Simulation summary

r2SCAN+D3(BJ)-ATM gives a (010)-oriented surface of Ga2Ge2O7 (P2_1/c, monoclinic) (14.6 Å thick film) a surface ionization potential of 8.1 eV.

HSE06 predicts that a (110)-oriented surface of ordered BaHf0.125Ti0.875O3 (I4mm, tetragonal) (terminated by a half layer of O, with Ba4Ti4O4 beneath, from the bulk band edges) has a surface ionization potential of 6.0 eV.